r2SCAN+rVV10 run on monoclinic Bi3 La1 S6 (P2_1/m), interchange of one Bi atom and one La atom, charge: 0 finished: energy to exchange two nearby atoms = 0.20 eV
r²SCAN run on tetragonal Ba3 Nb5 O15 (P4/mbm), interchange of one Ba atom and one Nb atom, charge: 0 finished: energy to exchange two nearby atoms = 5.05 eV